According to r²SCAN+rVV10, a neutral Mg vacancy in Mg$_5$TeSe$_4$ (No. 119) (Wyckoff position 4e at (0, 0, 0.19), Mg-rich limit) has a formation enthalpy of 4.39 eV.